First-principles data

SrAg2SnSeS3 (P1) by r2SCAN+rVV10 => rms displacement along one axis at 298 K (Ag) 0.164 Å, rms displacement along one axis at 298 K (Sr) 0.140 Å, rms displacement along one axis at 298 K (Sn) 0.112 Å, rms displacement along one axis at 298 K (Se) 0.125 Å, rms displacement along one axis at 298 K (S) 0.127 Å
F-43m AlP(110) on I-42d AgAlS2(101) by r2SCAN+rVV10 => work of separation 0.854 J/m², shortest distance across 2.35 Å, interface dipole 0.270 eV
CoNi9Ga2 (P4/mmm) by r2SCAN => width of hyperbolic range 0.00 eV, mean interband ε2 from 800 to 2500 nm 65
wurtzite GaN (P63mc) by BLYP => static dielectric constant 11 [expt.: static permittivity 10 (wurtzite)]
melt-quenched amorphous Hf0.65Ta0.25Zr0.1O2.125 by r2SCAN+rVV10 (remark: a learned potential made the glass; this method failed its lab check; its conductivities tend to be low) => Allen-Feldman thermal conductivity at 300 K 0.821 W/(m K), thermal diffusivity at 300 K 0.326 mm²/s
CaPt2GaSi (P4/nmm) by r2SCAN => bulk modulus 126 GPa
Pd2AuSn (Fm-3m) by SCAN => volume 17 Å³/atom
ZnGeIn2O5 (P3m1) by HSE06 => theoretical band gap 1.4 eV
ScSe (P-6m2) by r2SCAN => resistivity at 300 K 80 μΩ cm
RbYbInTe3 (Cmcm) by r2SCAN+rVV10 => magnetic moment 0.0 μB/atom
Ba3TiAs4 (Pnma) by r2SCAN+rVV10 => electron density of states mass 2.0 m_e, effective density of conduction states at 300 K 7.2e+19 per cm³, distance to the next conduction band 0.00 eV, hole mass 1.0 m_e, hole density of states mass 0.89 m_e, effective density of valence states at 300 K 2.1e+19 per cm³
MnFeGa (Pnma) by PBEsol+DMFT at 600 K with a fixed double counting, paramagnetic => paramagnet's gap by DMFT 0.0 eV, largest instantaneous local moment along one axis by DMFT 3.33 μB, paramagnet's largest lasting local moment along one axis by DMFT 3.05 μB
MnFe3PtNi3 (Cm) by PBEsol (remark: not the ground state) => formation energy 0.0 eV/atom
La3Ni7Ga4 (C2/m) by r2SCAN => states at the Fermi level per eV per atom of its element (La 5d) 0.43, states at the Fermi level per eV per atom of its element (La 4f) 0.075, states at the Fermi level per eV per atom of its element (Ni 3d) 0.47, states at the Fermi level per eV per atom of its element (Ga 4s) 0.037, states at the Fermi level per eV per atom of its element (Ga 4p) 0.43
BaCa2In6O12 (P-6) by r2SCAN => hole mass (in the ab plane) 4.8 m_e, hole mass (along c) 5.4 m_e
BiSn4S7 (Cm) by r2SCAN+rVV10 => elastic constant (C11) 50.1 GPa, elastic constant (C12) 36.1 GPa, elastic constant (C13) 25.0 GPa, elastic constant (C22) 72.0 GPa, elastic constant (C23) 33.7 GPa, elastic constant (C33) 46.5 GPa